Calculated properties

Calculations on Fe2PdBr8 (iron palladium bromide) (No. 12) with r²SCAN+U+rVV10 yield a density of states effective mass for electrons of 16 m0, an effective DOS Nc (T = 300 K) of 1.6e+21 cm^-3, an energy offset of the next same-spin conduction band of 0.07 eV, an effective mass of holes of 15 m0, a valence-band density-of-states effective mass of 13 m0 and an effective density of states in the valence band at 300 K of 1.2e+21 cm^-3. Calculations on InGeBr3 (No. 148) with DFT-r2SCAN (remark: doubtful) yield an electron effective mass of 0.50 m0. Calculations on Cs4Mn3Cl10 (cesium manganese chloride) (No. 139) with r²SCAN+U+rVV10 yield a formation energy per atom of -2.02 eV/atom. With r²SCAN+U shifted to the HSE06 gap, we obtain for La4Ni3O8 (La-438) (No. 139) a n(E ⊥ c) at 589 nm of 2.54 and a refractive index n in the crystallographic c direction at λ = 589 nm of 0.01.